DFT results

Within r2SCANh, LiSiSe2 (space group P-1) is found to have a cell volume (16 atoms) of 364.2 Å³.
Mg2ZnSe2Te (space group Immm) was studied in PET-OMat-S (machine-learned potential), where its cell volume equals 267.2 Å³ and its number of atoms in the cell equals 12.
B2PAs (space group P-4m2) was studied in r2SCAN, where its cell volume (Z = 1) equals 50.53 Å³.
L21 Ru2VSi was studied in PBEsol, where its cell volume (Z = 4) equals 202.4 Å³.
Within r2SCAN, CoCu3Al4 (space group P4/mmm) is found to have a cell volume of 99.76 Å³ and a number of formula units Z of 1.
omega-phase Ti was studied in MS2, where its cell volume equals 50.88 Å³ and its number of atoms in the cell equals 3.
Within r2SCAN, AgAsO2 (space group P2_1) is found to have a cell volume (Z = 2) of 130.8 Å³ and a volume per atom of 16.35 Å³.
Within PBEsol, WTaRuNi (space group Pmmm) is found to have a cell volume of 56.64 Å³ and a number of formula units Z of 1.
Within r2SCAN, Cs2LiGaF6 (space group R3m) is found to have a cell volume (hexagonal axes) of 479.1 Å³, a number of formula units Z of 3 and a volume per atom of 15.97 Å³.
Within SOGGA11, In2Al (space group C2/m) is found to have a cell volume (Z = 4) of 299.0 Å³ and a volume per atom of 24.92 Å³.
Ba3Ti3O8 (space group Cmcm) was studied in r2SCAN+rVV10, where its cell volume equals 795.8 Å³ and its number of formula units Z equals 4.
Within r2SCAN, Ir2CoSi (space group Pnma) is found to have a cell volume of 209.4 Å³, a number of atoms in the cell of 16 and a volume per atom of 13.09 Å³.
Within PET-OMat-S (machine-learned potential), BaMnAsBi (space group I4/mmm) is found to have a cell volume of 473.2 Å³ and a number of atoms in the cell of 16.
Within PBEsol, Er2ScInO (space group P4/mmm) (remark: doubtful) is found to have a cell volume (5 atoms) of 98.23 Å³ and a volume per atom of 19.65 Å³.
PtPd6Au (space group P4/mmm) was studied in PET-OMat-S (machine-learned potential), where its cell volume equals 125.0 Å³, its number of atoms in the cell equals 8 and its volume per atom equals 15.63 Å³.
SiGe2P4 (space group P2_1/m) was studied in PBEsol, where its cell volume (Z = 2) equals 313.9 Å³ and its volume per atom equals 22.42 Å³.
Within r2SCAN+rVV10, LiScIn2F6 (space group Fm-3m) is found to have a cell volume of 563.6 Å³ and a number of formula units Z of 4.
Within r2SCAN, Ag2HgGeTeSe3 (space group P1) is found to have a cell volume (8 atoms) of 220.6 Å³.
Within PBEsol, Sc2InAl2N5 (space group Imm2) is found to have a cell volume (20 atoms) of 207.6 Å³.
In6As (space group R-3m) was studied in BLYP, where its cell volume (hexagonal axes) equals 1649 Å³, its number of formula units Z equals 6 and its volume per atom equals 39.27 Å³.
PdNiSi (space group P3m1) was studied in PBEsol, where its cell volume (6 atoms) equals 75.57 Å³ and its volume per atom equals 12.60 Å³.
Within r2SCAN, V3W2Al (space group P4/mmm) is found to have a cell volume (Z = 1) of 86.45 Å³ and a volume per atom of 14.41 Å³.
Within r2SCAN, La8Si5As (space group I-4) is found to have a cell volume of 811.2 Å³, a number of atoms in the cell of 28 and a volume per atom of 28.97 Å³.
TaZnAg (space group P4/nmm) was studied in r2SCAN-L, where its cell volume equals 99.91 Å³ and its number of atoms in the cell equals 6.